DFT results

Compound & Symmetry & Method & Remark & Result \\
\hline
CaAg2Sn2Te4 & R-3m & DFT-PBE & - & conventional cell volume (hexagonal axes) 823.8 Å³; number of formula units Z 3 \\
InGaBi2 & P3m1 & MACE-MPA-0 (machine-learned potential) & - & unit cell volume 143.7 Å³; number of formula units Z 1 \\
B20 CoGe & P2_13 & SevenNet-0 (machine-learned potential) & - & volume of the conventional unit cell 100.6 Å³; number of formula units Z 4 \\
RuCuAl4 & C2/m & DFT-r2SCAN & - & unit cell volume 166.0 Å³; number of formula units Z 2; volume per atom 13.83 Å³ \\
In4BSb5 & R-3m & DFT-HSE06 & - & unit cell volume (hexagonal axes) 763.8 Å³; number of atoms in the cell 30; volume per atom 25.46 Å³ \\
KNbTe2 & P6_3/mmc & DFT-PBEsol & - & cell volume V 217.7 Å³; number of formula units Z 2 \\
Y4Si5Ge3 & C2 & optPBE-vdW & - & unit cell volume 496.2 Å³; number of atoms in the cell 24 \\
YScCSe & R3m & r2SCAN+rVV10 & - & unit cell volume (hexagonal axes) 217.2 Å³; number of atoms in the cell 12 \\
BaCaAgAu2 & I-4m2 & DFT-r2SCAN & - & unit cell volume (10 atoms) 269.3 Å³; volume per atom 26.93 Å³ \\
Y2AsO2 & I4/mmm & DFT-HSE06 & - & volume of the conventional unit cell (10 atoms) 181.8 Å³ \\
Ba2(O2)(OH)2 & P2_1/c & DFT-r2SCAN & - & volume of the conventional unit cell 230.1 Å³; number of formula units Z 2 \\
KNa2VSe4 & I-42m & DFT-HSE06 & - & conventional cell volume 477.6 Å³; number of atoms in the cell 16; volume per atom 29.85 Å³ \\
Rh7Ga2As3 & R-3m & r2SCAN+rVV10 & - & cell volume (hexagonal axes) 530.3 Å³; number of atoms in the cell 36; volume per atom 14.73 Å³ \\
Fe7Al2 & P-3m1 & DFT-PBEsol & - & conventional cell volume 102.1 Å³; number of formula units Z 1 \\
ScIr3B2 & P6/mmm & DFT-r2SCAN & - & unit cell volume 77.10 Å³; number of formula units Z 1 \\
Ti2NbW3N6 & R3 & DFT-PBEsol & - & cell volume V (hexagonal axes) 354.2 Å³; number of formula units Z 3 \\
In2AlGaS6 & R3 & DFT-PBEsol & - & unit cell volume (hexagonal axes) 586.7 Å³; number of formula units Z 3 \\
Al(SeO3)Cl·6H2O & R3 & r2SCAN+rVV10 & - & unit cell volume (hexagonal axes) 618.5 Å³; number of atoms in the cell 72 \\
Sr4ZnO5 & I4/m & MACE-MPA-0 (machine-learned potential) & - & volume of the conventional unit cell (20 atoms) 322.2 Å³; volume per atom 16.11 Å³ \\
Pt3Pd & Cmmm & EAM (force field) & - & cell volume 119.2 Å³; number of formula units Z 2 \\
H2Sb2ZrO6 & P-3m1 & rVV10 & doubtful: it relaxed to a cell whose proportions differ from the given one's by over 8% & volume of the conventional unit cell (11 atoms) 168.9 Å³ \\
KBi2FeO6 & R3 & DFT-r2SCAN & - & unit cell volume (hexagonal axes, 30 atoms) 406.5 Å³ \\
Zr5Ni2Pt & P-4m2 & DFT-PBEsol & - & unit cell volume (8 atoms) 141.6 Å³ \\
Hf2N2Se & P-3m1 & DFT-r2SCAN & - & cell volume (Z = 1) 74.30 Å³ \\
KLaO2 & R-3m & DFT-r2SCAN & - & unit cell volume (hexagonal axes) 223.2 Å³; number of atoms in the cell 12 \\
ScZrNi2Sn2 & R3m & DFT-r2SCAN & - & volume of the unit cell (hexagonal axes) 345.1 Å³; number of atoms in the cell 18 \\
SnGeS3 & P2_1/c & r2SCAN+D4 & - & unit cell volume (Z = 4) 509.0 Å³ \\
Sb4Te4Se3S & P1 & PET-OMAD-S+D3(BJ) (machine-learned potential) & - & cell volume 313.9 Å³; number of formula units Z 1; volume per atom 26.16 Å³ \\
Ti3S3Se2Te & P3m1 & r2SCAN+D3(BJ) & - & volume of the conventional unit cell 191.2 Å³; number of formula units Z 1 \\
Rb3TaO8 & I-42m & vdW-DF-cx & - & volume of the conventional unit cell 403.3 Å³; number of atoms in the cell 24 \\
RbNa2AlH6 & R3 & DFT-r2SCAN & - & cell volume V (hexagonal axes) 423.3 Å³; number of formula units Z 3; volume per atom 14.11 Å³ \\
SrGeSb2O8 & C2/m & MACE-MPA-0 (machine-learned potential) & - & unit-cell volume 362.1 Å³; number of atoms in the cell 24 \\